Simulation summary

Calculations on BiTeI (P3m1) with DFT-PBEsol yield a cell length a of 4.336 Å and a c-axis lattice parameter of 6.879 Å. In experiments on BiTeI (P3m1), a = 4.31, c = 6.83 Å (CdI2 type (C6)).
Calculations on an interstitial F atom next to a S atom occupying an O lattice site in monoclinic HfO₂ (P2₁/c, #14) with DFT-HSE06 (remark: S_O–F_i(+3) can rearrange into a lower defect; S_O–F_i can rearrange into a lower defect; the host may rearrange around S_O–F_i(+3)) yield a defect magnetic moment μ in the q = +3 state of 0 Bohr magnetons.
Calculations on Cs6Cr2O7 (P21/c) with r²SCAN+U yield a per-axis rms displacement of Cs atoms from equilibrium at 0 K of 0.047 Å, a per-axis rms displacement of Cr atoms from equilibrium at 0 K of 0.043 Å and a per-axis rms displacement of O atoms from equilibrium at 0 K of 0.074 Å.
With DFT-r2SCAN, we obtain for NaAlP2O7 (P21/c) a second-order elastic constant C44 of 79.8 GPa, a second-order elastic constant C55 of 54.8 GPa, a second-order elastic constant C66 of 68.6 GPa, a second-order elastic constant C15 of -7.8 GPa, a second-order elastic constant C25 of -10.2 GPa and a second-order elastic constant C35 of 9.4 GPa.
With DFT-r2SCAN, we obtain for hexagonal VMnB₄ (P6/mmm, #191) a (ρλ)_max (worst transport axis) of 12.2 ×10⁻¹⁶ Ω m² and a transport spin polarization P_t of -41 %.
Calculations on orthorhombic Al₅As₃Se₃ (Pmm2, #25) (at 0.5 GPa) with mBJ (remark: doubtful) yield a CBM effective mass of 0.38 m_0.
Calculations on Mg2MnWO6 (P21/c) (spins ferromagnetic) with PBEsol+SOC yield a net magnetic moment μ of 0.50 μB per atom.
Calculations on the 237Np Mössbauer spectrum of Ba2SrNp3N8 (R3m) with DFT-r2SCAN yield a Np IS vs. NpAl₂ of -45 mm/s.
With PBEsol+D3(BJ), we obtain for beta-CsBiS₂ (001) (3.6 Å film) a theoretical bandgap energy of 2.11 eV. Experimentally, bulk CsBiS2 (β, CsSbS2 type, P21/c) has a band gap of 1.43 eV.
With DFT-PBEsol, we obtain for rhombohedral InGeTe₂ (R3̄m, #166) (+3% biaxial strain in the (0001) plane) a cell length a of 4.395 Å, a c-axis lattice parameter of 20.06 Å, a ρ_calc of 6.572 g cm⁻³, a ⟨d_NN⟩ of 3.012 Å, a shortest Te nearest-neighbour distance of 2.985 Å and a maximum distance from Te to its first-shell neighbors of 3.094 Å.
Calculations on rhombohedral Tb₇FeI₁₂ (R3̄, #148) with r²SCAN+rVV10 yield a second-order elastic constant C11 of 43.3 GPa, a second-order elastic constant C12 of 12.6 GPa, a second-order elastic constant C13 of 11.4 GPa, a second-order elastic constant C33 of 40.0 GPa, a second-order elastic constant C44 of 13.7 GPa and a second-order elastic constant C14 of 2.7 GPa.
With DFT-r2SCAN, we obtain for tetragonal Ca₃AgAu₄ (P4/mmm, #123) a reflectance at a wavelength of 450 nm of 60 %, a reflectance at a wavelength of 550 nm of 63 %, a reflectance at a wavelength of 633 nm of 63 % and a reflectance at a wavelength of 650 nm of 61 %.
With DFT-r2SCAN, we obtain for orthorhombic ordered Ta₀.₁₈₇₅Nb₀.₈₁₂₅ (Amm2, #38) a second-order elastic constant C11 of 259 GPa, a second-order elastic constant C12 of 142 GPa, a second-order elastic constant C13 of 142 GPa, a second-order elastic constant C22 of 222 GPa, a second-order elastic constant C23 of 177 GPa and a second-order elastic constant C33 of 222 GPa.
With DFT-r2SCAN, we obtain for tetragonal La₂PdO₄ (P4/ncc, #130) (at 300 K) a κ_ph of 7.3 W m⁻¹ K⁻¹, a κ_L (isotopically pure) of 7.3 W m⁻¹ K⁻¹, a lattice thermal conductivity at a grain size of 100 nm of 4.2 W m⁻¹ K⁻¹, a phononic thermal diffusivity of 3.4 mm²/s, a C_V of 2.16 MJ/(m³ K) and an anharmonic phonon linewidth as a percentage of phonon frequency (weighted by heat capacity) of 1.4.
Calculations on orthorhombic Nb₃Mo₂O₁₂ (Pbcn, #60) with DFT-r2SCAN yield a cell volume per atom of 17.7 A^3/atom.
Calculations on monoclinic Gd₃ReO₈ (P2₁/c, #14) with DFT-r2SCAN yield an antiferromagnetic-to-paramagnetic transition temperature of 3.6 K, a mean-field transition temperature T_MF of 7.6 K, a T_CW of -9.9 K, a total magnon bandwidth W_mag of 0.59 meV, a max. magnon speed of 0.14 km s⁻¹ and a minimum spin-wave velocity of 0.07 km s⁻¹.
With r²SCAN+rVV10 shifted to the HSE06 gap, we obtain for hexagonal K₆MnTe₄ (P6₃mc, #186) a zero-frequency electronic refractive index of 2.03, an electronic dielectric constant of 4.11, a n(589 nm) of 2.17, a birefringence in the long-wavelength limit of 0.011, a birefringence at 589 nm of 0.015 and a photon energy at which the direct absorption coefficient reaches 1 μm⁻¹ of 2.67 eV.
Calculations on rhombohedral Tl₂GeTe₃O₁₂ (R3̄m, #166) with r²SCAN shifted to the HSE06 gap yield a zero-frequency electronic refractive index of 1.98, an electronic dielectric constant of 3.92, a n(589 nm) of 2.03, a birefringence in the long-wavelength limit of 0.049, a birefringence at 589 nm of 0.054 and an Abbe's number of 28.
With DFT-r2SCAN, we obtain for Zr3Co3Si (C2/m) a D(E_F) of 0.60 per eV per atom.
With DFT-r2SCAN, we obtain for monoclinic CaAl₂Si₃O₁₀ (Cc, #9) a hole effective mass m_h* at 2° from [001] of 5.0 m_0.
Calculations on monoclinic SrMg₅Br₁₂ (C2/m, #12) with r²SCAN+rVV10 yield a hole DOS effective mass of 2.1 m_0, an effective DOS N_v (T = 300 K) of 7.4e+19 cm^-3 and an energy spacing of the two uppermost valence bands of 0.12 eV.
With r²SCAN+rVV10, we obtain for trigonal N₂H₄·H₂O (P3₁21, #152) an O–H nearest-neighbor distance of 1.00 Å and a N–H nearest-neighbor distance of 1.02 Å.
With rVV10, we obtain for ZrPt2Se4Te2 (P3m1) a lowest q = 0 optical phonon frequency ν_opt (minus sign if imaginary) of 24.56 cm⁻¹.
With DFT-r2SCAN, we obtain for ZrCo5Zn7 (Imm2) a net magnetic moment μ of 0.61 μB per atom.
Calculations on tetragonal La₂ScAu₃Al₄ (P4̄m2, #115) with DFT-r2SCAN yield an E_f of -0.73 eV per atom.
With DFT-r2SCAN, we obtain for the (110) surface plane of YAG (Y₃Al₅O₁₂) (Ia3̄d, #230) (outermost layer half a plane of Al, subsurface O, from the bulk band edges) a surface ionization potential of 7.12 eV.
With DFT-r2SCAN, we obtain for cubic Y2O3 (Ia-3) (no spin) an E_f of -3.88 eV per atom. In experiments on Y2O3 (Ia-3), the formation enthalpy is -1906.7 kJ/mol.
Calculations on tetragonal Ca₂Rh₄GaGe₃ (P4̄m2, #115) with DFT-r2SCAN yield a CIELAB lightness L* of 80, a CIELAB a* (+ red, − green) of 4, a CIE 1976 b* coordinate of 4 and a C* value in CIELAB color space of 6.
Calculations on Ta diffusing interstitially in ZnSe (zinc-blende, +2 charge state, unpaired electrons: 3) with RPA+ on r²SCAN's orbitals (remark: If the spin changes on the way, to 1 unpaired electrons, the barrier in r2SCAN could be as low as 1.30 eV; this method missed its lab check) yield an energy barrier for migration in three dimensions of 1.81 eV.
Calculations on monoclinic Ca₄LaO(BO₃)₃ (Cm, #8) with revTPSS yield a theoretical minimum direct band gap of 4.48 eV.
With WC, we obtain for neutral Si on the Sn site (next to 3 C and 1 Si) in trigonal Sn₂Si₉C (P3m1, #156) (36-atom cell) a N(E) within ~0.4 eV of E_F of 0.139 states/eV per atom.
Calculations on rhombohedral Y₈GeTe₄S₃ (R3̄m, #166) with r²SCAN+rVV10 yield a CIELAB lightness L* of 64, a CIELAB a* (+ red, − green) of 4, a CIE 1976 b* coordinate of 7 and a C* value in CIELAB color space of 8.